First-principles data

crystal, symmetry, method, result
triclinic C₆H₄F₄Br₂P₂, P1̄, LDA, volume of the conventional unit cell (Z = 1) 253.0 Å³
cubic Pt₃Ta, Pm3̄m, PBEsol, volume of the conventional unit cell (Z = 1) 61.71 Å³
rhombohedral NiPtSi₄, R3̄m, PBEsol, "volume of the conventional unit cell (hexagonal axes, 18 atoms) 262.3 Å³"
tetragonal MoW₅Nb₄, P4/mmm, r2SCAN, volume of the conventional unit cell 166.2 Å³; number of formula units Z 1
orthorhombic TiSiN₂, Pmma, r2SCAN, volume of the conventional unit cell 155.5 Å³; number of formula units Z 4
tetragonal Mn₂RaAs₂, I4/mmm, r2SCAN+rVV10, volume of the conventional unit cell (Z = 2) 238.8 Å³
HfTiRu2, Fm-3m, r2SCAN, volume of the conventional unit cell 250.7 Å³; number of formula units Z 4
trigonal Al₃Cu, P3̄m1, SG4, volume of the conventional unit cell (Z = 1) 59.00 Å³
cubic AlFeRuHf, F4̄3m, optB86b-vdW, volume of the conventional unit cell 229.6 Å³; number of formula units Z 4
B2 InPd, -, B3LYP, volume of the conventional unit cell 36.96 Å³; number of formula units Z 1
La3Zn2In4, C2/m, PBEsol, volume of the conventional unit cell (Z = 2) 463.8 Å³; volume per atom 25.76 Å³
cubic AlAgLi₂, F4̄3m, LDA, volume of the conventional unit cell (16 atoms) 232.3 Å³
monoclinic Ga₅AuTe₈, C2, r2SCAN+rVV10, volume of the conventional unit cell (28 atoms) 853.2 Å³; volume per atom 30.47 Å³
Mg3Sn2Se5, R-3m, HSE06, volume of the conventional unit cell (hexagonal axes) 700.8 Å³; number of formula units Z 3
monoclinic Cd₂CaC₃N₆, C2/m, PBEsol, volume of the conventional unit cell (Z = 2) 322.9 Å³
tetragonal Co₂CaSi₂N, I4/mmm, PBEsol, volume of the conventional unit cell (Z = 2) 160.6 Å³; volume per atom 13.38 Å³